| Formula | Space group | Theory | Result |
|---|---|---|---|
| monoclinic Cd2P3Cl | C2/c | r²SCAN | hole mass (at 5° from c) 0.41 m_e; hole mass (along b) 0.75 m_e; hole mass (at 5° from the normal to the bc plane) 0.78 m_e |
| monoclinic Gd3Si2O6Cl5 | C2/m | r²SCAN | hole mass (along b) 4.0 m_e; hole mass (at 5° from c) 4.8 m_e; hole mass (at 5° from the normal to the bc plane) 17 m_e |
| monoclinic CaTiO(PO4) | C2/c | r2SCAN+U | hole mass (at 8° from the normal to the bc plane) 4.5 m_e |
| Ba2YTaO6 | I4/m | r²SCAN | hole mass (in the ab plane) 2.9 m_e; hole mass (along c) 2.0 m_e |
| rhombohedral Ni2FePaO6 | R3 | r2SCAN+U | hole mass (in the ab plane) 1.8 m_e; hole mass (along c) 2.0 m_e |
| orthorhombic C7H6BrNO | P2_12_12_1 | r2SCAN+rVV10 | hole mass (along b) 1.1 m_e; hole mass (along a) 2.6 m_e; hole mass (along c) 14 m_e |
| tetragonal K5PPo | P4/mmm | r2SCAN+rVV10 | hole mass (in the ab plane) 1.9 m_e; hole mass (along c) 42 m_e |
| tetragonal In2PuO6 | P4_2/mnm | r²SCAN | hole mass (in the ab plane) 6.4 m_e; hole mass (along c) 6.7 m_e |
| monoclinic CaY2IrO6 | P2_1/c | r²SCAN | hole mass (at 15° from the normal to the ab plane) 2.9 m_e; hole mass (at 15° from a) 3.7 m_e; hole mass (along b) 4.4 m_e |
| hexagonal InGaSe3 | P6_1 | r2SCAN+rVV10 | hole mass (in the ab plane) 3.2 m_e; hole mass (along c) 1.3 m_e |
| SrCoWO6 | C2 | r2SCAN+U | hole mass (at 3° from c) 4.4 m_e; hole mass (at 3° from the normal to the bc plane) 4.5 m_e; hole mass (along b) 4.7 m_e |
| davanite (K2TiSi6O15) | - | r²SCAN | hole mass (at 12° from [111]) 2.7 m_e; hole mass (at 7° from [1−11]) 5.0 m_e; hole mass (at 17° from [10−1]) 39 m_e |
| monoclinic CaV2O6 | C2/m | r²SCAN | hole mass (at 14° from the normal to the ab plane) 4.1 m_e; hole mass (along b) 5.0 m_e; hole mass (at 14° from a) 9.7 m_e |
| monoclinic RbLaSiTe4 | P2_1/m | r2SCAN+rVV10 | hole mass (along b) 0.21 m_e; hole mass (at 5° from a) 1.9 m_e; hole mass (at 5° from the normal to the ab plane) 3.1 m_e |
| monoclinic Gd2WO6 | P2/c | r²SCAN | hole mass (along b) 3.7 m_e; hole mass (along a) 16 m_e |
| orthorhombic NaAc4AuO8 | Cmmm | r²SCAN | hole mass (along a) 4.0 m_e; hole mass (along c) 5.3 m_e; hole mass (along b) 35 m_e |